CuAl3 (P-6m2, hexagonal) by PBEsol → cell volume (Z = 1) 59.18 Å³
chalcopyrite GaP0.5As0.5 by PBEsol → cell volume V (16 atoms) 341.2 Å³
cubic Si3N4 by PET-MAD-S 1.6 (machine-learned potential) → unit cell volume (56 atoms) 461.6 Å³, volume per atom 8.243 Å³
Nb6CN2 (P-31m, trigonal) by PET-OMat-S (machine-learned potential) → unit cell volume (Z = 1) 125.7 Å³
Ga2Al2SbAs3 (R3m, rhombohedral) by PBE → unit cell volume (hexagonal axes) 606.4 Å³, number of formula units Z 3
ScWN3 (P21/m) by PBEsol → unit cell volume 137.6 Å³, number of formula units Z 2
SrMgZnN2 (I4mm, tetragonal) by vdW-DF-cx → volume of the unit cell 159.4 Å³, number of formula units Z 2
LaI3 (Cmcm, orthorhombic) by vdW-DF3-opt2 → unit cell volume (16 atoms) 617.6 Å³
2H-GaAs by LDA → conventional cell volume 88.36 Å³, number of atoms in the cell 4
Ta2Al3 (C2/m) by HSE06 → unit cell volume 164.6 Å³, number of formula units Z 2
HfRu2Al (R-3m, rhombohedral) by PBEsol → unit cell volume (hexagonal axes, Z = 3) 178.9 Å³
Ge4S2SeTe (C2/m) by PBEsol → unit-cell volume 338.4 Å³, number of formula units Z 2
RbScO2 (I-42d, tetragonal) by N12 → unit cell volume 301.0 Å³, number of atoms in the cell 16, volume per atom 18.81 Å³
SbAsTe2Se (C2/m, monoclinic) by r2SCAN+rVV10 → cell volume 584.6 Å³, number of formula units Z 4
Zn4OTe3 (P-43m, cubic) by r2SCAN → cell volume V 187.6 Å³, number of formula units Z 1
VGaO3 (Cmcm, orthorhombic) by HSE06 (remark: not the ground state) → unit cell volume 201.4 Å³, number of formula units Z 4, volume per atom 10.07 Å³
ZrNb2Si2C5 (P3m1, trigonal) by r2SCAN → cell volume (10 atoms) 130.8 Å³, volume per atom 13.08 Å³
Sc13Sn2 (P-1, triclinic) by r2SCAN → conventional cell volume 363.6 Å³, number of formula units Z 1
YSc14Zr (P4/mmm, tetragonal) by r2SCAN → conventional cell volume 405.9 Å³, number of atoms in the cell 16
Sc2InGaN4 (I4/mmm, tetragonal) by PBEsol → cell volume 180.6 Å³, number of formula units Z 2
VSnSe4 (P-1, triclinic) by rVV10 (remark: doubtful: it relaxed to a cell whose proportions differ from the given one's by over 8%) → volume of the unit cell (6 atoms) 144.5 Å³
La4Sc3InO12 (P-1, triclinic) by PBEsol → volume of the unit cell 266.2 Å³, number of formula units Z 1
CaReO4 (Cmcm) by r2SCAN → unit cell volume (Z = 4) 312.5 Å³, volume per atom 13.02 Å³
rock-salt ZrN (Fm-3m) by optB88-vdW → conventional cell volume 98.18 Å³, number of formula units Z 4